First-principles data

- SiAlON glass (21.9 at.% Si, 18.6 at.% Al, 35.1 at.% O and 24.4 at.% N): r²SCAN+rVV10 (remark: a learned potential made the glass) mass per unit volume 2.92 g/cc
- Al2Ca2SrGe2 (Immm, No. 71): r²SCAN theoretical density 3.36 g/cc, decomposition energy ΔE_d (compound minus competing phases) -9 meV per atom, crystal binding energy relative to isolated atoms 3.60 eV/atom, DOS at E_F 0.25 per eV per atom